Simulation summary

| Formula | Space group | System | Method | Remark | Result |
|---|---|---|---|---|---|
| trigonal CsCaYBr$_6$ | P-31c | - | r2SCAN+rVV10 | - | Br quadrupolar coupling constant C$_Q$ (absolute value) 50.4 MHz; highest Br NQR frequency 29.0 MHz |
| monoclinic Ag$_2$PdF$_8$ | P2$_1$/c | - | r2SCAN shifted to the HSE06 gap | - | n (λ = 589 nm, E at 11° to a) 2.15; index of refraction for b-polarized light (589 nm) 2.38; refractive index (589 nm, 28° from c) 2.47 |
| NaSr4Sb3O12 | P21/c | - | DFT-r2SCAN | - | wavenumber ν̃ of the most intense IR line 241 cm-1; highest infrared intensity among the vibrational modes 803 km/mol; total integrated IR intensity 13571 km/mol; highest polar LO phonon frequency 791 cm-1 |
| tetragonal Mn$_4$HgSeTe$_4$ | I-4 | - | MACE-MPA-0 (machine-learned potential) | not the ground state | lowest optical-branch frequency at the BZ center (negative for an imaginary mode) 42.66 cm-1 |
| tetragonal Ag$_{15}$In$_4$Sb | P4/mmm | - | DFT-r2SCAN | - | optical absorption per unit volume of a small spherical particle in water between 400 and 700 nm 20 μm²/μm³; optical absorption per unit volume of a small spherical particle in water between 700 and 1350 nm 1.9 μm²/μm³ |
| monoclinic HfO$_2$ | - | H–vacancy defect pair (H$_\text{i}$–V$_\text{O}$) | DFT-HSE06 | the atom fills the vacancy | binding energy (isolated defects minus complex) for (V$_\text{O}$-H$_\text{i}$)$^{•}$ from V$_\text{O}^{×}$ + H$_\text{i}^{•}$ 2.89 eV |
| Ge$_{31}$Se$_{32}$Te$_{37}$ glass | - | - | r2SCAN+rVV10 | a learned potential made the glass; this method failed its lab check; its conductivities tend to be low | thermal conductivity (Allen-Feldman, 300 K) 0.132 W/(m·K); coefficient of thermal diffusivity at 300 K 0.107 mm²/s |
| LiMn2O4 | C2/m | (100) surface, ending in Li over 2 O and, on the other side, ending in Mn2O4 over Li | r2SCAN+U | - | γ$_{avg}$ 0.81 J/m2; energy of occupied surface states above the valence band maximum 0.21 eV; mean direction-averaged surface stress (tensile positive) -0.2 N/m |
| TiFeP | P-62m | Se substituting for P (next to 3 Fe and 6 Ti), 1 in 9 | PET-OMat-S (machine-learned potential) | - | energy of substitution 1.5 eV |
| rhombohedral BaCaCuAl | R3m | - | r2SCAN+rVV10 | - | maximum ρλ over the transport axes 38.9 ×10⁻¹⁶ Ω m²; charge-current spin polarization P$_j$ -7 % |
| rhombohedral C$_9$H$_{21}$ClF$_3$N$_3$Si | R3c | - | r2SCAN+rVV10 | - | average volume per atom 8 Å3/atom |
| orthorhombic GdScS$_3$ | Pnma | - | harmonic phonons (r2SCAN, with PBEsol's Born charges) | - | min ω$_{opt}$(Γ) (r2SCAN, < 0 if imaginary) 33 cm-1; r2SCAN maximum zone-center phonon frequency without the nonanalytic correction 358 cm-1; softest cell-doubling zone-boundary phonon in r2SCAN (imaginary frequencies given as negative) 37 cm-1; wavenumber of the largest imaginary mode at the r²SCAN level (written as negative, 0 if absent) 0 cm-1; highest frequency in the r²SCAN phonon dispersion 381 cm-1; first moment of the normalized r2SCAN phonon density of states 201 cm-1 |
| ScPO$_4$(100) on a CuInSe$_2$(101) substrate | - | - | r2SCAN+rVV10 | - | interface separation energy 0.287 J/m2; minimum atom–atom distance between film and substrate 2.30 angstrom; interface dipole barrier 0.0140 eV |
| cubic Pd$_7$As | Fm-3m | - | DFT-r2SCAN | - | unscreened Drude plasma frequency ħω_p 3.38 eV; energy of the lowest-lying plasmon 22.06 eV; plasmonic FOM (−Re ε/Im ε) at 633 nm 0.42; solar absorptivity of the opaque material 32 %; visible transmittance T$_{vis}$ at a film thickness of 10 nm 16 %; ⟨ε$_2$^inter⟩ (800–2500 nm) 63 |
| BaCrNb4O8 | P4/m | double counting: following, bands: r2scan, kelvin: 600 | r2SCAN+DMFT at 600 K, paramagnetic | - | PM-state E$_{gap}$ (DMFT) 0.0 eV; long-lived local magnetic moment (DMFT) 1.20 μ_B; DMFT local moment μ$_{loc}$ (instantaneous) 1.95 μ_B |
| tetragonal CuAlBr$_4$ | P-42c | Al-on-Cu antisite defect (AlCu) | r2SCAN+rVV10 with HSE06 band edges | further charges may be stable | (2+/0) level relative to the valence band maximum 1.62 eV; (2+/0) level's depth below the conduction band minimum 2.36 eV |